NiPu2O8 in C2/m / r²SCAN+U / formation energy relative to the convex hull: 256 meV/atom / calculated density: 8.19 g/cm^3
Li5TlO4 in P42/nmc / DFT-r2SCAN / electron DOS mass mde: 0.55 m₀ / effective density of states in the conduction band at room temperature: 1e+19 per cm³ / splitting between the lowest and second-lowest conduction bands: 0.52 eV / mh*: 4.5 m₀ / mdh*: 4.3 m₀ / valence band effective density of states Nv at room temperature: 2.2e+20 per cm³